{"compound": "monoclinic LaY5Ir2O14", "space_group": "#12", "method": "DFT-r2SCAN", "volume of the conventional unit cell [Å³]": 572.9, "number of formula units Z": 2}
{"compound": "chalcopyrite ZnGeAs2", "space_group": "I-42d", "method": "DFT-PBEsol", "unit cell volume [Å³]": 359.0, "number of formula units Z": 4}
{"compound": "tetragonal SiC3", "space_group": "#115", "method": "DFT-r2SCAN", "unit cell volume (Z = 1) [Å³]": 31.98}
{"compound": "monoclinic SrCo7B16O32", "space_group": "#5", "method": "r²SCAN+U", "cell volume [Å³]": 922.9, "number of atoms in the cell": 112}
{"compound": "ε-FeSi", "method": "SevenNet-l3i5 (machine-learned potential)", "volume of the unit cell [Å³]": 88.10, "number of formula units Z": 4}
{"compound": "L12 NbCo3", "space_group": "Pm-3m", "method": "N12", "volume of the unit cell [Å³]": 46.33, "number of atoms in the cell": 4}
{"compound": "chalcopyrite MgSiP2", "method": "r²SCAN+D4", "unit cell volume (16 atoms) [Å³]": 329.2, "volume per atom [Å³]": 20.57}
{"compound": "tetragonal Zr3RuZn2", "space_group": "#123", "method": "DFT-r2SCAN", "unit cell volume (6 atoms) [Å³]": 107.9, "volume per atom [Å³]": 17.99}
{"compound": "orthorhombic Pd3Ag4", "space_group": "#71", "method": "DFT-r2SCAN", "cell volume (Z = 2) [Å³]": 226.2}
{"compound": "Y2GeO5", "space_group": "C2/c", "method": "DFT-r2SCAN", "unit-cell volume (Z = 8) [Å³]": 903.7, "volume per atom [Å³]": 14.12}
{"compound": "HBO2", "space_group": "P21", "method": "DFT-r2SCAN", "cell volume V [Å³]": 111.0, "number of formula units Z": 4}
{"compound": "Ti3MoGa2", "space_group": "P2/m", "method": "DFT-r2SCAN", "unit-cell volume [Å³]": 93.55, "number of atoms in the cell": 6}
{"compound": "tetragonal PuPdSi3", "space_group": "#107", "method": "DFT-r2SCAN", "unit-cell volume (Z = 2) [Å³]": 173.9}
{"compound": "Ag", "space_group": "Im-3m", "method": "SCAN", "unit cell volume [Å³]": 34.22, "number of atoms in the cell": 2}
{"compound": "hexagonal MoMnGaC", "space_group": "#187", "method": "DFT-r2SCAN", "unit cell volume [Å³]": 98.80, "number of atoms in the cell": 8, "volume per atom [Å³]": 12.35}
{"compound": "cubic Sn2MnReO6", "space_group": "#225", "method": "DFT-r2SCAN", "remark": "doubtful", "volume of the conventional unit cell (Z = 4) [Å³]": 507.0}